Simulation summary

r2SCAN run on Ti0.25Lu0.75B2 [P6/mmm], random substitutional alloy finished: average first-neighbour Ti–B interatomic distance = 2.53 angstrom, average first-neighbour Lu–B interatomic distance = 2.58 angstrom
r2SCAN run on ScV0.5As0.5O4 [I4_1/amd], random substitutional alloy finished: average first-neighbour V–O interatomic distance = 1.70 angstrom, average first-neighbour As–O interatomic distance = 1.68 angstrom
r2SCAN run on Zn0.875Cr0.125O [P63mc], random alloy finished: average first-neighbour Zn–O interatomic distance = 1.98 angstrom, average first-neighbour Cr–O interatomic distance = 2.04 angstrom
r2SCAN+U run on Ni0.625Zn0.375O [Fm-3m], random substitutional alloy finished: average first-neighbour Ni–O interatomic distance = 2.10 angstrom, average first-neighbour Zn–O interatomic distance = 2.12 angstrom
r2SCAN+rVV10 run on Hg0.933V0.067Se [F-43m], random alloy finished: average first-neighbour Hg–Se interatomic distance = 2.67 angstrom, average first-neighbour V–Se interatomic distance = 2.47 angstrom
r2SCAN run on CuIn0.5Sc0.5O2 [R-3m], random substitutional alloy finished: average first-neighbour In–O interatomic distance = 2.18 angstrom, average first-neighbour Sc–O interatomic distance = 2.13 angstrom
r2SCAN+U run on V0.25Ti0.75O2 [Pnma], random alloy finished: average first-neighbour V–O interatomic distance = 1.94 angstrom, average first-neighbour Ti–O interatomic distance = 1.97 angstrom
r2SCAN+rVV10 run on Sn0.619Mo0.381S2 [P-3m1], random substitutional alloy finished: average first-neighbour Sn–S interatomic distance = 2.57 angstrom, average first-neighbour Mo–S interatomic distance = 2.47 angstrom
r2SCAN run on B0.933Ga0.067P [P6_3mc], random substitutional alloy finished: average first-neighbour B–P interatomic distance = 1.98 angstrom, average first-neighbour Ga–P interatomic distance = 2.22 angstrom
r2SCAN run on Ba3Nb1.5As0.5O8 [R-3m], random substitutional alloy finished: average first-neighbour Nb–O interatomic distance = 1.85 angstrom, average first-neighbour As–O interatomic distance = 1.70 angstrom
r2SCAN run on Al4C2.875Si0.125 [R-3m], random substitutional alloy finished: average first-neighbour Al–C interatomic distance = 2.07 angstrom, average first-neighbour Al–Si interatomic distance = 2.27 angstrom
r2SCAN run on Ti2AlC0.5N0.5 [P6_3/mmc], random substitutional alloy finished: average first-neighbour Ti–C interatomic distance = 2.10 angstrom, average first-neighbour Ti–N interatomic distance = 2.08 angstrom
r2SCAN run on Bi12Ge0.333Sn0.667O20 [I23], random substitutional alloy finished: average first-neighbour Ge–O interatomic distance = 1.77 angstrom, average first-neighbour Sn–O interatomic distance = 1.96 angstrom
r2SCAN run on NiPt0.5Fe0.5 [P4/mmm], random alloy finished: average first-neighbour Ni–Pt interatomic distance = 2.60 angstrom, average first-neighbour Ni–Fe interatomic distance = 2.55 angstrom, mean separation between nearest-neighbor platinum atoms = 2.69 angstrom, average first-neighbour Pt–Fe interatomic distance = 2.58 angstrom, mean separation between nearest-neighbor iron atoms = 2.61 angstrom
r2SCAN run on (Ta0.25Nb0.75)2GaC [P6_3/mmc], random substitutional alloy finished: average first-neighbour Ta–C interatomic distance = 2.17 angstrom, average first-neighbour Nb–C interatomic distance = 2.19 angstrom
r2SCAN run on (Gd0.875La0.125)2Sn2O7 [Fd-3m], random substitutional alloy finished: average first-neighbour Gd–O interatomic distance = 2.47 angstrom, average first-neighbour La–O interatomic distance = 2.53 angstrom
r2SCAN run on Mn0.75Rh0.25Sn2 [I4/mcm], random substitutional alloy finished: mean separation between nearest-neighbor manganese atoms = 2.76 angstrom, average first-neighbour Mn–Rh interatomic distance = 2.78 angstrom, average first-neighbour Mn–Sn interatomic distance = 2.88 angstrom, mean separation between nearest-neighbor rhodium atoms = 2.97 angstrom, average first-neighbour Rh–Sn interatomic distance = 2.83 angstrom
r2SCAN run on (Gd0.75La0.25)2CuO4 [I4/mmm], random substitutional alloy finished: average first-neighbour Gd–O interatomic distance = 2.28 angstrom, average first-neighbour La–O interatomic distance = 2.37 angstrom
r2SCAN+U run on Sr3VTiO7 [I4/mmm], random substitutional alloy finished: average first-neighbour V–O interatomic distance = 1.94 angstrom, average first-neighbour Ti–O interatomic distance = 1.96 angstrom